[r²SCAN] CuIn₂PS₂ (I-4m2), (116) face, InS termination above CuP: surface formation energy = 0.6 J m⁻²
[r²SCAN] MgPd4Pt3 (C2/m): bandwidth of hyperbolic dispersion = 0.00 eV, ⟨ε_2^inter⟩ (800–2500 nm) = 63
[r2SCAN+U] V₃(PO₄)₄ (P2₁/c): linear pressure coefficient of E_g = 3.9 meV/GPa, computed V(dE_g/dV) = -0.18 eV, computed slope of the minimum direct gap vs. ln(V/V_0) = 0.12 eV, relative change in magnetic moment per unit volumetric strain, (dM/M)/(dV/V) = 0.21, bulk modulus = 47.2 GPa
[HSEsol+SOC] Hf₂ZrRh (P4/mmm), uniaxial [110] strain of +1.6%, laterally clamped: near-Fermi-level density of states (DOS, window half-width ≈ 0.2 eV) = 0.695 states/eV per atom, average electron speed at the Fermi level = 4.080 10⁵ m/s, E_strain = 3.565 meV/atom, σ_uniaxial (tensile > 0) = 3.595 GPa
[r²SCAN] TiGeP₂O (Cc): electron effective mass m* = 0.85 m0
[r2SCAN+U+rVV10] iron(II) iodide (C2/m), 300 K: 50% thermal conductivity accumulation frequency = 40 1/cm, 90% thermal conductivity accumulation frequency = 80 1/cm
[r2SCAN+rVV10] BeTe(110) grown on OsSb₂(110): work of separation = 0.503 J m⁻², shortest interatomic distance across the interface = 2.51 Å, dipole-induced potential shift at the interface = 0.443 eV
[r2SCAN+rVV10] rhombohedral Al₂O₃(0001) grown on RuAl(111) (remark: an idealized interface; this method failed its lab check): ion-clamped inverse interfacial capacitance C_i⁻¹ = -1.0 m²/F, ΔEOT (frozen ions) = -0.4 Å
[r²SCAN] Sr₈Mg₂Ga (C2/m) (remark: metallic, and in good metals electrons carry most of the heat): ratio of bulk modulus to shear modulus = 1.84, v_l = 3.15 km/s, shear sound velocity = 1.77 km/s, average sound speed v_avg = 1.97 km/s, Debye temperature (Θ_D) = 166 K, glass limit of κ_lat = 0.30 W/m·K
[r²SCAN] Sr₂CaPtO₆ (P2₁/c): Sr a-axis RMS displacement at 298 K = 0.095 Å, r.m.s. amplitude of vibration of strontium parallel to the b axis at 298 K = 0.095 Å, root-mean-square displacement of strontium along the c axis at 298 K = 0.093 Å, Ca a-axis RMS displacement at 298 K = 0.074 Å, r.m.s. amplitude of vibration of calcium parallel to the b axis at 298 K = 0.073 Å, root-mean-square displacement of calcium along the c axis at 298 K = 0.074 Å
[r²SCAN] Zr₄NiZn₃ (P4/mmm): average Bader volume of Zr = 16.3 Å³, average Bader volume of Ni = 18.9 Å³, average Bader volume of Zn = 19.6 Å³
[r²SCAN] LuCrO₄Cl (C2/m): c-axis hole effective mass = 0.48 m0
[r²SCAN] Zr₀.₆₂₅V₀.₃₇₅O₂ (P2₁/c), statistically disordered mixed crystal (remark: The cell didn't keep the structure that is given, since its atoms lie 0.33 Å (rms) from their sites, so its values are those of a distorted form): volume = 11 Å³/atom
[r2SCAN+rVV10] AgMn₂GeTe₄ (I-42m), 300 K: 50% thermal conductivity accumulation frequency = 23 1/cm, 90% thermal conductivity accumulation frequency = 77 1/cm
[SevenNet-l3i5 (machine-learned potential)] ordered Hf₁.₅Zr₀.₅C (Pm): B_0 = 123 GPa
[r²SCAN] MgRuP (Pnma): volume = 15 Å³/atom
[r²SCAN] CaPd₂Sn₂ (P4/nmm): D(E_F) = 0.43 per eV per atom
[r²SCAN] ScFeGa (Amm2): magnetic moment per atom = 0.6 μ_B/atom
[AM05+SOC] InSnSb (F-43m): near-Fermi-level density of states (DOS, window half-width ≈ 0.2 eV) = 0.679 states/eV per atom, average electron speed at the Fermi level = 8.281 10⁵ m/s
[r2SCAN+rVV10 with HSE06 band edges] Fm-3m Ag(111) on I4/mmm Ba2ZnN2(110), fit 4 (remark: this method failed a lab check: a barrier's change between two metals on one substrate): n-type barrier height = 0.183 eV, p-type barrier height = 1.00 eV
[r²SCAN] CoMoN₂ (P6₃/mmc): max. atomic moment = 2.26 Bohr magnetons, magnetic polarization J = 0.00 T, energy change from FM to the most stable non-FM ordering = -79 meV per magnetic atom
[HSE06] CuGa3As2Te2 (P-4m2), Mg on Cu's site: donor level (+/0) above E_v = 0.93 eV, donor level (+/0) below E_c = 0.00 eV
[r²SCAN] LaYIr₄Si₄ (P4/mmm): imaginary dielectric function ε_2 (interband only) at 0.5 eV = 35, imaginary dielectric function ε_2 (interband only) at 0.75 eV = 26, imaginary dielectric function ε_2 (interband only) at 1 eV = 27, imaginary dielectric function ε_2 (interband only) at 1.25 eV = 24, imaginary dielectric function ε_2 (interband only) at 1.5 eV = 15, imaginary dielectric function ε_2 (interband only) at 2 eV = 14
[PBEsol + spin-orbit coupling] CsCl-type YTl: electron–phonon mass-enhancement parameter λ = 0.31, share of the total EPC constant due to the three lowest-frequency phonon branches = 68 %, T_c = 0.00 K, T_c^aniso = 0.25 K, γ (with electron-phonon mass enhancement) = 5.1 mJ/(K² mol of formula units), N(E_F) for both spins = 0.82 per eV per atom
[r²SCAN] ScHfAs₂ (R-3m): D(E_F) = 0.39 per eV per atom
[r²SCAN] Sr₂Ge₂S₅ (P2₁/c): second-order elastic constant C11 = 62.4 GPa, second-order elastic constant C12 = 23.5 GPa, second-order elastic constant C13 = 26.7 GPa, second-order elastic constant C22 = 73.0 GPa, second-order elastic constant C23 = 22.3 GPa, second-order elastic constant C33 = 54.7 GPa
[r2SCAN-L] V₂Si (I4/mmm): E_form = -0.4 eV per atom
[HSE06] gallium arsenide, point defect Ga(As): magnetic moment (q = -1) = 1 Bohr magnetons, magnetic moment (q = -2) = 0 Bohr magnetons
[HSE06] silver gallium oxide (I-42d): computed energy band gap = 1.6 eV; vs measured: AgGaO2 (α, delafossite, R-3m): band gap 2.38 eV
[r²SCAN] CaScPt2Ga (I-4m2): occupation n_4p per Ga atom = 2.5, Ga 4p-band center vs. E_F (occupied states) = -3.20 eV
[r2SCAN+U shifted to the HSE06 gap] Co2O(CO3)2 (C2): threshold energy for direct absorption of 1 per micrometer = 3.10 eV, computed optical absorption onset relative to E_g = 0.00 eV, threshold energy for direct absorption of 10 per micrometer = 3.53 eV, α at 589 nm (direct transitions only) = 0.00 per μm, maximum theoretical PV efficiency for a 0.5-micrometer-thick absorber (direct absorption only) = 3.4 %
[r²SCAN] CaNiRuGe2 (I-4m2): second-order elastic constant C11 = 196 GPa, second-order elastic constant C12 = 77.2 GPa, second-order elastic constant C13 = 68.4 GPa, second-order elastic constant C33 = 153 GPa, second-order elastic constant C44 = 63.6 GPa, second-order elastic constant C66 = 84.0 GPa